| compound | system | theory | remark | formation energy of the defect with charge +2 [eV] | formation energy of the defect with charge +1 [eV] | formation energy of the defect with charge 0 [eV] | formation energy of the defect with charge -1 [eV] |
|---|---|---|---|---|---|---|---|
| glassy La–Al–O (20 at.% La, 20 at.% Al and 60 at.% O) | Nb dopant on an Al site (Nb_Al), site-averaged, EF at the VBM, referenced to bcc Nb and fcc Al | r2SCAN | the same calculation in HSE06 failed its lab check; a learned potential made the glass | -2.32 | 0.43 | 3.76 | 7.66 |